First-principles data

Within HSE06 with spin–orbit coupling, HgGa$_4$As$_4$Se [R3m, No. 160] is found to have a undoped Seebeck coefficient (a, 600 K) of -548 μV/K, a undoped Seebeck coefficient (a, 900 K) of -380 μV/K, a undoped Seebeck coefficient (c, 600 K) of -758 μV/K and a undoped Seebeck coefficient (c, 900 K) of -524 μV/K.
Ni21Sb2P6 [Fm-3m] was studied in DFT (r2SCAN), where its states at the Fermi level per eV per atom of its element (Ni 3d) equals 0.53, its states at the Fermi level per eV per atom of its element (Sb 5s) equals 0.043, its states at the Fermi level per eV per atom of its element (Sb 5p) equals 0.61 and its states at the Fermi level per eV per atom of its element (P 3p) equals 0.24.
C$_{10}$H$_{12}$N$_2$O$_4$Zn [P2/c, No. 13] was studied in r²SCAN+rVV10, where its elastic constant (C11) equals 37.6 GPa, its elastic constant (C12) equals 15.0 GPa, its elastic constant (C13) equals 22.5 GPa, its elastic constant (C22) equals 27.3 GPa, its elastic constant (C23) equals 20.3 GPa and its elastic constant (C33) equals 27.1 GPa.
KTlAu$_2$I$_4$ [I222, No. 23] was studied in DFT (r2SCAN) (remark: doubtful), where its electron effective mass equals 1.01 electron masses.
Within DFT (r2SCAN), HfMn on amorphous Al2O3 (remark: a learned potential made the glass; this method failed a lab check: effective work function on HfO₂) is found to have an effective work function of 3.489 eV.
Within HSE06 with spin–orbit coupling, electrons as charge carriers in half-Heusler magnesium silver antimonide is found to have a Seebeck coefficient at 300 K (doping 1e+18 per cm³) of -1 μV/K, a Seebeck coefficient at 300 K (doping 1e+19 per cm³) of -1 μV/K, a Seebeck coefficient at 300 K (doping 1e+20 per cm³) of -2 μV/K and a Seebeck coefficient at 300 K (doping 1e+21 per cm³) of -7 μV/K.
Nb2Sn [I4/mmm] was studied in PBEsol with spin–orbit coupling, where its plasma energy equals 4.0 eV, its root mean square Fermi speed equals 0.49 ×10⁶ m/s, its states of both spins at Fermi level equals 0.48 per eV per atom, its electron phonon coupling lambda equals 0.30, its transport electron phonon coupling equals 0.34 and its phonon energy below which half of the transport coupling lies equals 21 meV.
Co$_3$Al$_4$ (11$\bar{2}$0) [R$\bar{3}$m, No. 166] was studied in DFT (r2SCAN), where its work function equals 4.7 eV.